* Bi2CoSbO8 (Cmmm): r²SCAN+U average QTAIM atomic volume of Bi 13.9 Å3, average QTAIM atomic volume of Co 9.8 Å3, average QTAIM atomic volume of Sb 9.4 Å3, average QTAIM atomic volume of O 13.4 Å3
* YZrAu$_6$ (Pmm2, orthorhombic): r2SCAN average QTAIM atomic volume of Y 13.6 Å3, average QTAIM atomic volume of Zr 13.2 Å3, average QTAIM atomic volume of Au 20.9 Å3
* Y$_2$Ir$_4$ZnSn$_3$ (P-4m2, tetragonal): r2SCAN average QTAIM atomic volume of Y 16.2 Å3, average QTAIM atomic volume of Ir 24.9 Å3, average QTAIM atomic volume of Zn 13.8 Å3, average QTAIM atomic volume of Sn 18.7 Å3
* Li$_7$Ni$_5$O$_{12}$ (C2, monoclinic): r²SCAN+U average QTAIM atomic volume of Li 2.8 Å3, average QTAIM atomic volume of Ni 7.0 Å3, average QTAIM atomic volume of O 11.7 Å3
* Rb$_2$Pd$_3$P$_2$ (C2, monoclinic): r²SCAN+rVV10 average QTAIM atomic volume of Rb 28.6 Å3, average QTAIM atomic volume of Pd 23.0 Å3, average QTAIM atomic volume of P 24.9 Å3
* Zr2RuPt5 (Pbam): r2SCAN average QTAIM atomic volume of Zr 11.5 Å3, average QTAIM atomic volume of Ru 15.6 Å3, average QTAIM atomic volume of Pt 17.9 Å3
* Ba6Bi3P (P21/c): r²SCAN+rVV10 average QTAIM atomic volume of Ba 35.1 Å3, average QTAIM atomic volume of Bi 69.1 Å3, average QTAIM atomic volume of P 45.6 Å3
* Ag2PtI6 (P-31m): r²SCAN+rVV10 average QTAIM atomic volume of Ag 20.6 Å3, average QTAIM atomic volume of Pt 18.6 Å3, average QTAIM atomic volume of I 41.3 Å3
* K$_2$CdSnCl$_6$ (R3, rhombohedral): r²SCAN+rVV10 average QTAIM atomic volume of K 22.9 Å3, average QTAIM atomic volume of Cd 15.9 Å3, average QTAIM atomic volume of Sn 21.6 Å3, average QTAIM atomic volume of Cl 34.1 Å3
* BiCu2O3 (C2/m): r²SCAN+U average QTAIM atomic volume of Bi 18.2 Å3, average QTAIM atomic volume of Cu 12.7 Å3, average QTAIM atomic volume of O 12.1 Å3
* Sr$_2$CoO$_3$Cl (P2$_1$/m, monoclinic): r²SCAN+U average QTAIM atomic volume of Sr 16.4 Å3, average QTAIM atomic volume of Co 8.2 Å3, average QTAIM atomic volume of O 13.7 Å3, average QTAIM atomic volume of Cl 27.7 Å3
* Zr4SiN2 (Cmcm): r2SCAN average QTAIM atomic volume of Zr 14.4 Å3, average QTAIM atomic volume of Si 24.0 Å3, average QTAIM atomic volume of N 12.9 Å3
* half-Heusler TiNiPb (F-43m): r2SCAN average QTAIM atomic volume of Ti 11.7 Å3, average QTAIM atomic volume of Ni 16.6 Å3, average QTAIM atomic volume of Pb 25.8 Å3
* Bi$_5$S$_8$ (F-43m, cubic): r²SCAN+rVV10 average QTAIM atomic volume of Bi 23.2 Å3, average QTAIM atomic volume of S 33.3 Å3
* Ba$_8$Sb$_3$PI$_4$ (R-3m, rhombohedral): r²SCAN+rVV10 average QTAIM atomic volume of Ba 31.2 Å3, average QTAIM atomic volume of Sb 58.6 Å3, average QTAIM atomic volume of P 47.8 Å3, average QTAIM atomic volume of I 57.5 Å3
* Er$_2$RuIn (P4/mmm, tetragonal): r2SCAN average QTAIM atomic volume of Er 16.5 Å3, average QTAIM atomic volume of Ru 25.8 Å3, average QTAIM atomic volume of In 30.3 Å3